Calculated properties

r²SCAN gives La3Ag2Al (space group P4/mmm, No. 123) an absorption of a small sphere in water (400 to 700 nm) of 21 μm²/μm³ and an absorption of a small sphere in water (700 to 1350 nm) of 4.9 μm²/μm³.